Q: What does r2SCAN+rVV10 give for cubic thallium bromide (100) on a trigonal CaCd2Sb2 (0001) substrate?
A: The work of separation is 0.378 J/m^2, the shortest interfacial contact distance is 2.80 angstrom and the interface dipole is -0.655 eV.

Task: estimate the r2SCAN+rVV10 with HSE06 band edges result for platinum (001) on a zinc oxide (10−10) substrate.
Answer: Schottky barrier Φ_n 0.70 eV
As measured, Pt on ZnO has a Schottky barrier for electrons of 0.75 eV (300 K, n-type, highest reported value).

Q: What does hybrid DFT (HSE06) give for Dy1 K3 O6 Sc2 (P6_3/mcm, No. 193) (remark: 4f levels left out)?
A: The computed lowest direct bandgap is 5.63 eV and the computed SOC-corrected band gap is 5.47 eV.

Task: estimate the DFT (r2SCAN) result for Ca2 La7 (P-31m, No. 162).
Answer: magnetic moment per atom 0.0 μ_B/atom

Q: What does r2SCAN+U give for trirutile CoSb2O6?
A: The wavenumber shift per unit pressure of the highest-lying mode is 6.1 cm-1/GPa, the −∂ln ν/∂ln V for the topmost phonon mode is 1.51, the lowest Grüneisen parameter among modes from 50 cm-1 upward is -5.6 and the bulk modulus B is 196 GPa.

Task: estimate the DFT (r2SCAN) result for Al1 Cu3 Se4 (I-42m, No. 121).
Answer: unscreened plasma frequency 3.30 eV, Fermi velocity v_F (rms) 3.30 ×10⁵ m/s, interconnect figure of merit ρλ 16.8 ×10⁻¹⁶ Ω m², smallest principal plasma frequency 3.26 eV, maximum plasma energy ħω_p 3.32 eV and resistivity scaling figure of merit ρλ for the best axis 16.2 ×10⁻¹⁶ Ω m²

Q: What does r2SCAN+rVV10 give for La6Ir2TeSe3 (C2/m)?
A: The wavelength of the reflectance dip is 750 nm and the reflectance R(λ_dip) is 21 %.

Task: estimate the MACE-MPA-0 (machine-learned potential) result for ordered YAgSe0.75S0.25Te (Pm, No. 6).
Answer: average volume per atom 27 A^3/atom

Q: What does DFT (r2SCAN) give for Bi2 Ca1 Mn2 (P2_1/m, No. 11) (absolute temperature 300 K)?
A: The phonon frequency at 50% of cumulative κ_lat (grain size 100 nm) is 35 cm-1 and the phonon frequency at 90% of cumulative κ_lat (grain size 100 nm) is 63 cm-1.

Task: estimate the r2SCAN+U result for Co1 La1 O6 Se1 (P312, No. 149).
Answer: per-axis rms displacement of La atoms from equilibrium at 0 K 0.034 angstrom, per-axis rms displacement of Co atoms from equilibrium at 0 K 0.034 angstrom, per-axis rms displacement of Se atoms from equilibrium at 0 K 0.031 angstrom and per-axis rms displacement of O atoms from equilibrium at 0 K 0.054 angstrom

Q: What does r2SCAN with spin–orbit coupling give for Ni1 Pd6 Sb1 (C2/m, No. 12)?
A: The μ₀M_spin is 0.15 T.

Task: estimate the DFT (r2SCAN) result for As3 Ca2 Pd2 Pt2 (I-4m2, No. 119).
Answer: Bader volume averaged over Ca sites 13.6 Å3, Bader volume averaged over Pd sites 19.3 Å3, Bader volume averaged over Pt sites 27.0 Å3 and Bader volume averaged over As sites 19.2 Å3